Task: estimate the DFT-r2SCAN result for MgPd3Sn3 in R-3.
Answer: convex hull distance ΔE_hull 45 meV/atom, cohesive energy 3.89 eV atom⁻¹, DOS at the Fermi level 0.25 per eV per atom, bare Sommerfeld coefficient 4.20 mJ/(mol K²), calculated density 8.05 g/cm^3 and ΔE_f with SOC -0.489 eV atom⁻¹

Task: estimate the r2SCAN, harmonic, at constant volume result for Li2Cd3O4 in R-3m.
Answer: r2SCAN harmonic phonon heat capacity at 298 K 186.3 J/(mol K)

Task: estimate the DFT-r2SCAN result for Y4AgAu2 in R-3m.
Answer: convex hull distance ΔE_hull 94 meV/atom, cohesive energy 4.32 eV atom⁻¹, DOS at the Fermi level 0.84 per eV per atom, bare Sommerfeld coefficient 13.79 mJ/(mol K²), calculated density 7.91 g/cm^3 and ΔE_f with SOC -0.607 eV atom⁻¹

Measurements on HgTe (F-43m) find a cohesive energy of 1.65 eV per atom and a formation enthalpy of -33.9 kJ/mol, or -0.176 eV/atom (298 K). Measurements on HgTe (cubic, F-43m) find a density of 8120 kg/m³, or 8.12 g/cm³.
Task: estimate the r2SCAN+rVV10 result for rocksalt mercury telluride (HgTe).
Answer: convex hull distance ΔE_hull 94 meV/atom, cohesive energy 1.69 eV atom⁻¹, DOS at the Fermi level 0.60 per eV per atom, bare Sommerfeld coefficient 2.82 mJ/(mol K²), calculated density 9.87 g/cm^3 and ΔE_f with SOC -0.080 eV atom⁻¹

Q: What does PBEsol+DMFT give for TiAlO3 in R-3 (-0.5% biaxial strain in the (0001) plane)?
A: The Sommerfeld parameter γ is 21.850 mJ/(mol K²).

In the lab, MgSe (phase not stated) at ambient pressure shows a standard entropy of 62.8 J/(mol K) (298 K). In the lab, MgSe (rock salt, Fm-3m) at ambient pressure shows a heat capacity of 47.98 J/(mol K) (298 K).
Task: estimate the DFT-r2SCAN result for zincblende magnesium selenide (MgSe) in F-43m (at 1 GPa).
Answer: orientation-averaged linear thermal expansion coefficient α_L(300 K) 4.451 ppm/K, Grüneisen constant γ at 300 K 0.494, C_p at 300 K 45.70 J/(mol K) and entropy at 298.15 K 63.60 J/(mol K)

Task: estimate the r2SCAN+rVV10 result for PtZr6Br15 in Im-3m.
Answer: convex hull distance ΔE_hull 7 meV/atom, cohesive energy 4.46 eV atom⁻¹, DOS at the Fermi level 0.49 per eV per atom, bare Sommerfeld coefficient 25.3 mJ/(mol K²), calculated density 5.15 g/cm^3 and ΔE_f with SOC -1.542 eV atom⁻¹

Q: What does PBEsol+DMFT give for V2Al5Fe in P-4m2 (remark: not the ground state)?
A: The Sommerfeld parameter γ is 27.008 mJ/(mol K²).

Q: What does r2SCAN+rVV10, harmonic, at constant volume give for B13As3 in P1?
A: The r2SCAN harmonic phonon heat capacity at 298 K is 208 J/(mol K).

Task: estimate the DFT-r2SCAN result for Ca3CoIn3Sn2 in P-62m.
Answer: convex hull distance ΔE_hull 121 meV/atom, cohesive energy 3.18 eV atom⁻¹, DOS at the Fermi level 0.24 per eV per atom, bare Sommerfeld coefficient 5.04 mJ/(mol K²), calculated density 5.68 g/cm^3 and ΔE_f with SOC -0.437 eV atom⁻¹

Task: estimate the r2SCAN+rVV10 result for Th3P4-type La3Te4.
Answer: C_v(50 K) 100.1 J/(mol K), C_v(100 K) 149.1 J/(mol K), C_v(200 K) 168.0 J/(mol K), C_v(298 K) 171.5 J/(mol K), C_v(600 K) 173.6 J/(mol K) and C_v(1000 K) 174.3 J/(mol K)

Q: What does DFT-r2SCAN give for BaPd3P2 in C2/m?
A: The convex hull distance ΔE_hull is 49 meV/atom, the cohesive energy is 4.30 eV atom⁻¹, the DOS at the Fermi level is 0.42 per eV per atom, the bare Sommerfeld coefficient is 5.94 mJ/(mol K²) and the calculated density is 7.77 g/cm^3.